r2SCAN shifted to the HSE06 gap + spin-orbit coupling run on SnBi2Tl2S6 (space group #162) finished: n_∞ = 3.18, ε_∞ = 10.1, real part of the complex refractive index at 589 nm = 3.87, optical anisotropy Δn in the long-wavelength limit = 0.049, optical birefringence at 589 nm = 0.432, lowest photon energy with direct absorption coefficient α_dir ≥ 1 μm⁻¹ = 1.53 eV
r2SCAN shifted to the HSE06 gap run on RbHgGaF6 (space group P312) finished: n_∞ = 1.45, ε_∞ = 2.11, real part of the complex refractive index at 589 nm = 1.46, optical anisotropy Δn in the long-wavelength limit = 0.032, optical birefringence at 589 nm = 0.034, Abbe number V_d = 60
r2SCAN shifted to the HSE06 gap run on ZnAgSrF6 (space group #15) finished: n_∞ = 1.54, ε_∞ = 2.36, real part of the complex refractive index at 589 nm = 1.56, optical anisotropy Δn in the long-wavelength limit = 0.138, optical birefringence at 589 nm = 0.169, Abbe number V_d = 22
r2SCAN+U shifted to the HSE06 gap run on LiMnP2O8 (space group #2) finished: n_∞ = 2.16, ε_∞ = 4.65, real part of the complex refractive index at 589 nm = 2.56, optical anisotropy Δn in the long-wavelength limit = 0.571, optical birefringence at 589 nm = 1.251, lowest photon energy with direct absorption coefficient α_dir ≥ 1 μm⁻¹ = 2.32 eV
r2SCAN+rVV10 shifted to the HSE06 gap run on PuNa2Br2Cl4 (space group #12) finished: n_∞ = 1.82, ε_∞ = 3.31, real part of the complex refractive index at 589 nm = 1.93, optical anisotropy Δn in the long-wavelength limit = 0.114, optical birefringence at 589 nm = 0.196, lowest photon energy with direct absorption coefficient α_dir ≥ 1 μm⁻¹ = 2.20 eV
r2SCAN shifted to the HSE06 gap run on KRhF4 (space group P21/c) finished: n_∞ = 1.72, ε_∞ = 2.96, real part of the complex refractive index at 589 nm = 1.78, optical anisotropy Δn in the long-wavelength limit = 0.094, optical birefringence at 589 nm = 0.146, Abbe number V_d = 15
r2SCAN+rVV10 shifted to the HSE06 gap run on C2H6N3O4PS (space group #9) finished: n_∞ = 1.68, ε_∞ = 2.83, real part of the complex refractive index at 589 nm = 1.71, optical anisotropy Δn in the long-wavelength limit = 0.237, optical birefringence at 589 nm = 0.261, Abbe number V_d = 36
r2SCAN+rVV10 shifted to the HSE06 gap run on AsN4S4F5 (space group #11) finished: n_∞ = 2.03, ε_∞ = 4.13, real part of the complex refractive index at 589 nm = 2.25, optical anisotropy Δn in the long-wavelength limit = 0.613, optical birefringence at 589 nm = 0.901, lowest photon energy with direct absorption coefficient α_dir ≥ 1 μm⁻¹ = 2.64 eV
r2SCAN+rVV10 shifted to the HSE06 gap run on C3Se2Cl4 (space group #11) finished: n_∞ = 2.23, ε_∞ = 4.99, real part of the complex refractive index at 589 nm = 2.45, optical anisotropy Δn in the long-wavelength limit = 0.903, optical birefringence at 589 nm = 1.211, lowest photon energy with direct absorption coefficient α_dir ≥ 1 μm⁻¹ = 2.65 eV
r2SCAN+rVV10 shifted to the HSE06 gap run on MnBaSe3 (space group #15) finished: n_∞ = 4.40, ε_∞ = 19.3, real part of the complex refractive index at 589 nm = 3.05, optical anisotropy Δn in the long-wavelength limit = 1.055, optical birefringence at 589 nm = 0.535, lowest photon energy with direct absorption coefficient α_dir ≥ 1 μm⁻¹ = 0.23 eV
r2SCAN+U shifted to the HSE06 gap run on V3O5F3 (space group Cc) finished: n_∞ = 2.28, ε_∞ = 5.21, real part of the complex refractive index at 589 nm = 2.54, optical anisotropy Δn in the long-wavelength limit = 0.225, optical birefringence at 589 nm = 0.310, lowest photon energy with direct absorption coefficient α_dir ≥ 1 μm⁻¹ = 2.23 eV
r2SCAN+rVV10 shifted to the HSE06 gap run on wurtzite cadmium(II) telluride (space group #186) finished: n_∞ = 2.65, ε_∞ = 7.03, real part of the complex refractive index at 589 nm = 2.95, optical anisotropy Δn in the long-wavelength limit = 0.013, optical birefringence at 589 nm = 0.039, lowest photon energy with direct absorption coefficient α_dir ≥ 1 μm⁻¹ = 1.67 eV [observed: CdTe (F-43m): refractive index 2.8 (at 1060 nm, 298 K); CdTe (zincblende, F-43m): electronic permittivity 7.1 (300 K)]